crystal; space group; case; method; remark; result
SrCa3Pt2; Pmc21; -; r2SCAN; -; "electric field gradient Vzz at Sr 2.40 ×10²¹ V/m²; Sr quadrupolar asymmetry parameter ηQ 0.06; modulus of the strontium nuclear quadrupole coupling e²Qq/h 17.7 MHz; maximum strontium nuclear quadrupole resonance (NQR) frequency 2.94 MHz"
RTP (RTP); -; oxygen interstitial, at the chemical potential limit most favorable to the defect; r2SCAN with HSE06 band edges; -; defect formation energy at mid-gap 2.19 eV
VCo4Ga3; I4/mmm, #139; -; WC; doubtful: it includes the strain energy of another functional's geometry; formation energy -0.33 eV/atom
Bi2Sn3Te2S4; R-3m; -; r2SCAN+rVV10; -; volume 27.6 A^3/atom
In4GaAs3Sb2; R3m; -; r2SCAN; -; formation energy -0.27 eV/atom
Ag2InBSe4; I-4, #82; -; r2SCANh; -; formation energy -0.36 eV/atom
La3Zn4Ge4; C2/m, #12; -; r2SCAN; -; "average La Bader charge 1.46 e; average Zn Bader charge -0.15 e; average Ge Bader charge -0.95 e"
amorphous Y0.9La0.1O1.5 on 4H-SiC; -; -; r2SCAN with hybrid band edges; a learned potential made the glass; valence band offset (hole barrier) 2.512 eV